According to BEEF-vdW, Mo$_3$S$_6$Te$_2$Ti in No. 156 (-0.8% biaxial strain in the (0001) plane) has a V/N of 21 Å³/atom.
According to DD-RSH-CAM, interstitial H in Zn4V2O9 in P21 has a (1+/0) thermodynamic transition level above the valence band edge of 2.89 eV and a donor ionization energy (1+/0) of 2.76 eV.
At the HSE06@PBE level, the LiC$_2$HO$_2$(010) surface in No. 2 (4.7 Å film) shows a surface ionization potential of 7.2 eV.
According to DFT-r2SCAN, V$_4$WZr in No. 216 (remark: metallic, and in good metals electrons carry most of the heat) has a carrier thermal conductivity LσT at 300 K calculated with PBEsol of 6.4 W/m·K, a Pugh's ratio B/G of 6.90, a longitudinal speed of sound of 5.12 km/s, a v$_t$ of 1.78 km/s, a Debye velocity of 2.03 km/s, a T$_{Debye}$ of 244 K and a κ$_L$,min of 0.79 W/m·K.
According to DFT-r2SCAN, low-temperature trilithium arsenate (at 600 K) has a κ$_L$ of 6.8 W/m·K, a lattice thermal conductivity without isotope scattering of 6.9 W/m·K, a phonon thermal conductivity for a grain size of 100 nm of 5.3 W/m·K, a lattice contribution to the thermal diffusivity of 1.9 mm²/s, a C$_V$ per unit volume of 3.60 MJ/(m³ K) and a heat-capacity-weighted relative anharmonic linewidth (% of phonon frequency) of 3.1.
At the DFT-r2SCAN level, TlReF6 in C2/m shows a shortest Re–F distance of 1.88 Å and a shortest Tl–F distance of 2.88 Å.
At the DFT-r2SCAN level, the CuGe$_2$MnSr(001) surface in No. 119 (top layer Sr, then Ge) shows a workfunction of 2.4 eV.
At the DFT-PBEsol level, the Cu$_5$Rh(110) surface in No. 123 (11.0 Å film) shows a workfunction of 4.8 eV.
According to r2SCAN shifted to the HSE06 gap, NaLi2PSe4 in I-42m has a calculated onset–gap separation (E$_{onset}$ − E$_{gap}$) of 0.88 eV, a photon energy hν at the 10 per micron onset of direct absorption of 3.70 eV, an absorption coefficient at 589 nm from direct transitions of 0.00 per μm and an ideal solar cell efficiency for a 0.5 μm thick absorber with direct absorption only of 3.3 %.
At the BEEF-vdW level, Al6PSb5 in Pmmm (at 1.5 GPa) shows a density of states N(E) averaged over approximately E$_F$ ± 0.4 eV of 0.487 states/eV per atom.
According to DFT-r2SCAN, Ag$_7$Au$_2$ in No. 162 has a bandgap calculated with spin–orbit coupling (SOC) of 0.00 eV.
According to r2SCAN+rVV10, amorphous Sb–S (19 at.% Sb and 81 at.% S) (remark: a learned potential made the glass; this method failed its lab check; its conductivities tend to be low) has an Allen-Feldman thermal conductivity at 100 K of 0.139 W/m·K, an Allen-Feldman thermal conductivity at 150 K of 0.150 W/m·K, an Allen-Feldman thermal conductivity at 200 K of 0.155 W/m·K, an Allen-Feldman thermal conductivity at 250 K of 0.157 W/m·K, an Allen-Feldman thermal conductivity at 400 K of 0.160 W/m·K and an Allen-Feldman thermal conductivity at 500 K of 0.161 W/m·K.
According to r2SCAN+U, Tl2NiRh3F12 in R-3m has a N(E$_F$) with SOC of 0.23 per eV per atom.
At the DFT-r2SCAN level, Sr6(Te2O6)(TeO3)2Br4 in C2/m shows a mean net atomic charge of Sr from Bader analysis of 1.65 e, a mean net atomic charge of Te from Bader analysis of 2.26 e, a mean net atomic charge of Br from Bader analysis of -0.80 e and a mean net atomic charge of O from Bader analysis of -1.31 e.
At the r2SCAN+rVV10 with HSE06 band edges level, Sr$_3$P$_4$ (010) on top of GaP (110) shows a VBO (Sr$_3$P$_4$ relative to GaP) of 0.520 eV and a CBO (Sr$_3$P$_4$ relative to GaP) of -0.192 eV.
According to r2SCAN+rVV10, CuSc$_5$Te$_8$ in No. 216 has a shortest Cu–Te distance of 2.60 Å and a shortest Sc–Te distance of 2.76 Å.
According to r2SCAN+rVV10, AuGeRbS$_3$ in No. 12 has an effective mass of electrons of 0.55 m0.
At the DFT-PBEsol level, rock-salt HgO in Fm-3m (started as rocksalt) shows a spectral reflectance at 589 nm of 30.54 %, an optical constant n at 589 nm of 2.907, a k (589 nm) of 1.215 and a k (193 nm) of 1.566. In the lab, HgO (montroydite, orthorhombic, Pnma) shows a refractive index of 2.5 (at 589 nm, single value).
At the r2SCAN+U+rVV10 level, O1-nickel dioxide in No. 164 shows a vibrational Helmholtz energy A$_{vib}$ at 50 K of 89 meV/atom, a vibrational Helmholtz energy A$_{vib}$ at 100 K of 89 meV/atom, a vibrational Helmholtz energy A$_{vib}$ at 200 K of 84 meV/atom, a vibrational Helmholtz energy A$_{vib}$ at 298 K of 75 meV/atom, a vibrational Helmholtz energy A$_{vib}$ at 600 K of 15 meV/atom and a vibrational Helmholtz energy A$_{vib}$ at 1000 K of -117 meV/atom.
According to SevenNet-l3i5 (machine-learned potential), AlHf$_2$V in No. 123 has a bulk modulus K of 131 GPa.
At the DFT-HSE06 level, Au$_2$GaNiO$_4$ in No. 164 shows a largest magnitude of the magnetisation integrated over one Ni-centred atomic sphere of 1.45 μB.
According to DFT-HSE06, F replacing O (F$_\text{O}$) in beta-platinum(IV) oxide (remark: further charges may be stable) has a (1+/0) thermodynamic transition level above the valence band edge of 1.45 eV and a donor ionization energy (1+/0) of 0.59 eV.
According to DFT-HSE06, W replacing Ta (W$_\text{Ta}$) in wolframite-type gallium tantalate has a (2-/3-) thermodynamic transition level above the valence band edge of 5.01 eV and a (2-/3-) thermodynamic transition level below the conduction band edge of 0.17 eV.
At the DFT-r2SCAN level, Mg$_4$Pd$_3$Pt$_2$ in No. 164 shows an ε$_2$ at 0.5 eV excluding the intraband (Drude) term of 77, an ε$_2$ at 0.75 eV excluding the intraband (Drude) term of 55, an ε$_2$ at 1 eV excluding the intraband (Drude) term of 40, an ε$_2$ at 1.25 eV excluding the intraband (Drude) term of 23, an ε$_2$ at 1.5 eV excluding the intraband (Drude) term of 16 and an ε$_2$ at 2 eV excluding the intraband (Drude) term of 13.
At the DFT-r2SCAN level, F$_2$O$_{12}$Sr$_3$Ta$_4$ in No. 166 shows a shear modulus G of 97.8 GPa, a modulus of elasticity of 240 GPa, a Poisson coefficient of 0.22, a crystal density of 6.86 g/cm^3, an incompressibility K of 145 GPa and a universal elastic anisotropy index of 0.14.
According to r2SCAN+rVV10, Ba$_2$S$_6$ScU in No. 14 has a mean net atomic charge of Ba from Bader analysis of 1.53 e, a mean net atomic charge of Sc from Bader analysis of 1.88 e, a mean net atomic charge of U from Bader analysis of 2.17 e and a mean net atomic charge of S from Bader analysis of -1.18 e.
According to r2SCAN+rVV10, Bi3Te4 in C2/m has a R at λ = 450 nm of 59 %, a R at λ = 550 nm of 61 %, a R at λ = 633 nm of 58 % and a R at λ = 650 nm of 57 %.
At the DFT-r2SCAN level, In$_6$YZr in No. 123 shows a first-neighbor distance r(In–In) of 3.17 Å, a shortest Zr–In distance of 3.17 Å and a shortest Y–In distance of 3.22 Å.
According to DFT-r2SCAN, C$_2$CoFeLa in No. 119 has an ε$_2$ at 3 eV excluding the intraband (Drude) term of 12 and an ε$_2$ at 5 eV excluding the intraband (Drude) term of 10.
According to DFT-HSE06, Cu migration by the interstitial mechanism in Al2O3 in R-3c (corundum, charge +2, unpaired electrons: 1) has an E$_m$ (3D) of 2.01 eV.
According to DFT-HSE06, MnSi2O5 in C2/c has a calculated smallest direct gap of 5.42 eV.
At the DFT-r2SCAN level, Al$_2$Ga$_3$Y in No. 15 shows a R at λ = 450 nm of 68 %, a R at λ = 550 nm of 68 %, a R at λ = 633 nm of 69 % and a R at λ = 650 nm of 69 %.